According to HISS, C4 Hf5 Se1 (No. 166) has a volume of the unit cell (hexagonal axes) of 414.2 Å³ and a number of formula units Z of 3.
At the GGA-PBE level, As2 Ge1 Zn1 (No. 160) shows a unit cell volume (hexagonal axes) of 284.3 Å³ and a number of formula units Z of 3.